Simulation summary

DFT-r2SCAN gives copper indium gallium sulfide (Cu2InGaS4) (I-42m, tetragonal) (remark: signs depend on the cell's orientation) a d14 of -5.4 pC/N and a d36 of -2.3 pC/N. GAM gives Y8GaSb3Te4 (R-3m, rhombohedral) a D(E) averaged from about 0.4 eV below to about 0.4 eV above E_F of 0.361 states/eV per atom. DFT-r2SCAN predicts that Cu5O4F (P2/c, monoclinic) has a maximum atomic magnetic moment μ_max of 0.61 μB, a μ_0M of 0.00 T, a spin polarization ratio at the Fermi energy (absolute value) of 97 % and an energy of the lowest non-ferromagnetic order relative to the ferromagnetic state of -26 meV per magnetic atom. DFT-PBEsol predicts that Cu13Co2 (C2/m) has a net magnetic moment μ of 0.15 Bohr magnetons per atom. DFT-r2SCAN predicts that ordered Cd0.8Hg0.2Te (R3m, rhombohedral) (under +1.5% shear between [11-20] and [0001]) has a min. optical phonon freq. at Γ (imag. as negative) of 17.71 1/cm. r2SCAN + SOC gives barium cerium bromide (BaCeBr6) (Cc, monoclinic) a SOC-induced valence-band spin splitting of 4 meV, a spin-splitting coefficient α_VB of 0.08 eV Å and a conduction-electron spin splitting of 3 meV. DFT-r2SCAN predicts that the Pd-Pt-Cu compound Pd4Pt3Cu2 (C2/m, monoclinic) has an absorptive part ε_2 of the interband dielectric function averaged from 800 to 2500 nm of 77. DFT-r2SCAN gives the La-Cu-Al-Sn compound La2Cu4Al3Sn (P-4m2, tetragonal) a N(E_F) with SOC of 0.55 per eV per atom. r2SCAN + SOC gives WFe5 (F-43m) a magnetic polarization J (spin only) of 1.81 T. DFT-r2SCAN gives Sc2CrIrO8 (Cmmm) a C44 of 61.4 GPa, a C55 of 147 GPa and a C66 of 33.8 GPa. r2SCAN+rVV10 predicts that tetragonal CuAl2 (110) on a monoclinic Nb2O5 (100) substrate (remark: this method failed a lab check: work of separation) has a work of separation W_sep of 2.06 J/m^2. DFT-r2SCAN gives barium magnesium oxide (BaMg3O4) (P4/nmm, tetragonal) an enthalpy of formation of -2.88 eV atom⁻¹. DFT-r2SCAN gives the Sr-Ni-Al compound SrNi2Al9 (P6/mmm, hexagonal) a TCR at room temperature of 0.38 % per K, a 77 K resistivity of 2.6 uOhm cm, an electrical resistivity ρ at room temperature of a 8 nm wire oriented along the most favourable of the three axes of 29 uOhm cm, a current-weighted average electron MFP ⟨ℓ⟩ at room temperature of 10 nm, a Drude relaxation time at room temperature of 14 fs and an electronic thermal conductivity from the Wiedemann–Franz law at room temperature of 36 W/(m·K). DFT-r2SCAN predicts that BaBePH (P3m1) has an effective mass of electrons in the (001) plane of 0.68 mₑ and an electron effective mass along the c axis of 0.87 mₑ. DFT-r2SCAN predicts that the Mn-Ni-Pt compound MnNi2Pt8 (C2/m, monoclinic) has a magnitude of m_s(Mn) with SOC of 4.02 μB, a magnitude of m_s(Ni) with SOC of 1.03 μB, a magnitude of m_s(Pt) with SOC of 0.26 μB and a total spin magnetic moment with spin-orbit coupling of 8.04 μB per formula unit. DFT-r2SCAN gives Lu2Ge2O7 (P-1) a shortest Ge–O distance of 1.72 Å and a shortest Lu–O distance of 2.16 Å.